Computed values

## V2CrB2 [No. 127]
r²SCAN + SOC results
orbital moments (spins along c, V): -0.004 μB
orbital moments (spins along a, V): -0.004 μB

## V3Co4Zn [No. 123]
r²SCAN + SOC results
orbital moments (spins along a, Co): 0.034 μB

## HfVSe4 [No. 12]
r²SCAN + SOC results
orbital moments (spins along b, Hf): -0.002 μB
orbital moments (spins along b, V): -0.019 μB

## L10 VIr
r²SCAN + SOC results
orbital moments (spins along [1 −1 0], V): 0.007 μB
orbital moments (spins along c, V): 0.022 μB

## Zr4V4Ni3Ru [No. 38]
r²SCAN + SOC results
orbital moments (spins along a, Ru): -0.002 μB

## Ta2CoNiIr2Zn2 [No. 115]
r²SCAN + SOC results
orbital moments (spins along c, Co): 0.051 μB
orbital moments (spins along a, Co): 0.053 μB

## KCaMnCl6 [No. 15]
r²SCAN + SOC results
orbital moments (spins along [1 0 −0.39], Mn): -0.010 μB

## CoFeN2 [R3m]
r²SCAN + SOC results
orbital moments (spins along b, Co): 0.061 μB

## Y2FeIr4P3 [No. 115]
r²SCAN + SOC results
orbital moments (spins along a, Y): -0.001 μB
orbital moments (spins along a, Fe): 0.097 μB

## CaCrMnC2 [No. 119]
r²SCAN + SOC results
orbital moments (spins along a, Cr): -0.013 μB

## CaTiSb [No. 129]
r²SCAN + SOC results
orbital moments (spins along [1 −1 0], Ti): -0.012 μB

## CrIr3 [Pm-3m]
r²SCAN + SOC results
orbital moments (spins along a, Cr): 0.055 μB
orbital moments (spins along a, Ir): 0.072 μB

## CrNiPt6 [No. 123]
r²SCAN + SOC results
orbital moments (spins along c, Cr): 0.088 μB
orbital moments (spins along a, Cr): 0.094 μB

## VFe2Zn [P4/mmm]
r²SCAN + SOC results
orbital moments (spins along c, V): -0.017 μB
orbital moments (spins along a, V): -0.024 μB

## BaCuO2 [No. 194]
r²SCAN + SOC results
orbital moments (spins along c, Cu): 0.052 μB
orbital moments (spins along c, O): 0.016 μB
orbital moments (spins along [0.88 1 0], Cu): 0.044 μB
orbital moments (spins along [0.88 1 0], O): -0.001 μB

## Eu2ScSbO6 [No. 225]
r²SCAN + SOC results
orbital moments (spins along a, Eu): -0.010 μB